Compound & Symmetry & Functional & Remark & Result \\
\hline
tetragonal ZrGa$_{2}$BaO$_{6}$ & P4/mmm, #123 & DFT (PBEsol) & - & unit cell volume 112.2 Å³; number of formula units Z 1 \\
PdSe2 & Pa-3 & DFT (PBE) & - & unit-cell volume (12 atoms) 246.3 Å³ \\
tetragonal Sn$_{2}$Mn$_{2}$Sm & I4/mmm, #139 & DFT (PBEsol) & not the ground state & unit cell volume (10 atoms) 216.6 Å³ \\
BaZrTe6 & Amm2 & PBE+D3(BJ) & - & volume of the unit cell (Z = 2) 487.0 Å³; volume per atom 30.44 Å³ \\